Simulation summary

r2SCAN run on Na2SrP4O12 (P4/nbm), at 300 K finished: cubic forces at classical thermal displacements percent of harmonic = 13, tunnelling percent of conductivity = 18
r2SCAN+rVV10 run on InPSe3S (P1), at a temperature of 600 K finished: cubic forces at classical thermal displacements percent of harmonic = 25, four phonon percent of heat carrying phonons scattering = 22, tunnelling percent of conductivity = 6
r2SCAN run on Nd4Si3S12 (R3c), at a temperature of 300 K finished: cubic forces at classical thermal displacements percent of harmonic = 16, four phonon percent of heat carrying phonons scattering = 21, tunnelling percent of conductivity = 42
r2SCAN run on MgAs4 (P41212), at a temperature of 600 K finished: cubic forces at classical thermal displacements percent of harmonic = 23, four phonon percent of heat carrying phonons scattering = 12, tunnelling percent of conductivity = 14
r2SCAN+U run on Co2TeO3 (C2/c), at a temperature of 300 K finished: cubic forces at classical thermal displacements percent of harmonic = 19, four phonon percent of heat carrying phonons scattering = 8, tunnelling percent of conductivity = 5
r2SCAN+U run on BiMnO5P (P-1), at a temperature of 300 K finished: cubic forces at classical thermal displacements percent of harmonic = 14, four phonon percent of heat carrying phonons scattering = 9, tunnelling percent of conductivity = 10
r2SCAN+rVV10 run on BeBa2P2 (Ibam), at a temperature of 600 K finished: cubic forces at classical thermal displacements percent of harmonic = 28, four phonon percent of heat carrying phonons scattering = 13, tunnelling percent of conductivity = 10
r2SCAN run on FeSi4P4 (P1), at a temperature of 300 K finished: cubic forces at classical thermal displacements percent of harmonic = 13, four phonon percent of heat carrying phonons scattering = 3, tunnelling percent of conductivity = 0.00
r2SCAN+rVV10 run on CuBa2AsO (P21/m), at a temperature of 300 K finished: cubic forces at classical thermal displacements percent of harmonic = 22, four phonon percent of heat carrying phonons scattering = 7, tunnelling percent of conductivity = 6
r2SCAN run on rock-salt MgSe, at a temperature of 300 K finished: cubic forces at classical thermal displacements percent of harmonic = 20, four phonon percent of heat carrying phonons scattering = 21, tunnelling percent of conductivity = 1
r2SCAN+rVV10 run on In2Te5 (I4/m), at a temperature of 300 K finished: cubic forces at classical thermal displacements percent of harmonic = 20, four phonon percent of heat carrying phonons scattering = 12, tunnelling percent of conductivity = 2
r2SCAN run on Cs2AlP3O10 (P21/c), at 300 K finished: cubic forces at classical thermal displacements percent of harmonic = 13, four phonon percent of heat carrying phonons scattering = 19, tunnelling percent of conductivity = 42
r2SCAN+U run on tetragonal spinel Mn2MgO4, at a temperature of 600 K finished: cubic forces at classical thermal displacements percent of harmonic = 22, four phonon percent of heat carrying phonons scattering = 9, tunnelling percent of conductivity = 8
r2SCAN run on CuNd2KS4 (Cmcm), at a temperature of 300 K finished: cubic forces at classical thermal displacements percent of harmonic = 21, four phonon percent of heat carrying phonons scattering = 16, tunnelling percent of conductivity = 8
r2SCAN+rVV10 run on CrAlS3 (Cmc21), at a temperature of 600 K finished: cubic forces at classical thermal displacements percent of harmonic = 22, four phonon percent of heat carrying phonons scattering = 9, tunnelling percent of conductivity = 1
r2SCAN run on Y2O6S (C2/c), at a temperature of 300 K finished: cubic forces at classical thermal displacements percent of harmonic = 13, four phonon percent of heat carrying phonons scattering = 11, tunnelling percent of conductivity = 8
r2SCAN+rVV10 run on Ba4SrTe5 (R-3m), at 600 K finished: cubic forces at classical thermal displacements percent of harmonic = 30, four phonon percent of heat carrying phonons scattering = 25, tunnelling percent of conductivity = 10
r2SCAN run on gamma-P3N5, at a temperature of 600 K finished: cubic forces at classical thermal displacements percent of harmonic = 13, four phonon percent of heat carrying phonons scattering = 5, tunnelling percent of conductivity = 2
r2SCAN run on MgCa2N2 (P21/c), at a temperature of 600 K finished: cubic forces at classical thermal displacements percent of harmonic = 22, four phonon percent of heat carrying phonons scattering = 6, tunnelling percent of conductivity = 22
r2SCAN+U run on VAl2MgO6 (P1), at a temperature of 300 K finished: cubic forces at classical thermal displacements percent of harmonic = 13, four phonon percent of heat carrying phonons scattering = 5, tunnelling percent of conductivity = 4
r2SCAN+rVV10 run on SeS (P1), at a temperature of 300 K finished: cubic forces at classical thermal displacements percent of harmonic = 19, four phonon percent of heat carrying phonons scattering = 13, tunnelling percent of conductivity = 13
r2SCAN run on DyP5 (P21/m), at a temperature of 600 K finished: cubic forces at classical thermal displacements percent of harmonic = 23, four phonon percent of heat carrying phonons scattering = 6, tunnelling percent of conductivity = 4
r2SCAN run on MnGe (P213), at a temperature of 300 K finished: cubic forces at classical thermal displacements percent of harmonic = 21, four phonon percent of heat carrying phonons scattering = 5, tunnelling percent of conductivity = 5
r2SCAN+rVV10 run on BaIn2As2 (P2/m), at 600 K finished: cubic forces at classical thermal displacements percent of harmonic = 28, four phonon percent of heat carrying phonons scattering = 11, tunnelling percent of conductivity = 13